DFT results

O6SiSr2Ti [#11] / r²SCAN / net magnetic moment: 0.00 μB/formula unit
GaPO4 [P2/c] / HSE06 / total spin moment: 0.00 μB per formula unit
Ba2MoO6Zn [#164] / HSE06 / net magnetic moment: 0.00 μB per formula unit
AsSi6 [#62] / r²SCAN / net magnetic moment: 0.00 μB/formula unit
Ca2F12Ni3 [#148] / r²SCAN+U (remark: the magnetic order is undecided) / magnetic moment: 4.00 μB/formula unit
LaMn2Si2 [I4/mmm] / r²SCAN / magnetic moment: 0.00 μB/formula unit
AsCa2O6Sc [#12] / r²SCAN / magnetic moment: 0.00 μB/formula unit
PrHfSbO6 [P312] / r²SCAN (remark: 4f moments left out) / total magnetic moment per formula unit: 0.00 μB
Ag2Co4NiPt [#123] / GGA-PBEsol (remark: another spin order may be lower) / magnetic moment: 7.72 μB/formula unit
Bi2MnO6 [#162] / MS2 (remark: not the ground state) / net moment: 2.73 μB per formula unit
FeGaMn2 [#123] / r²SCAN (remark: doubtful: it relaxed to a cell whose proportions differ from the given one's by over 8%; other calculations of this phase find no net moment) / total magnetic moment: 9.24 μB per formula unit
NaTe2 [#139] / r²SCAN+rVV10 / total magnetic moment per formula unit: 0.00 μB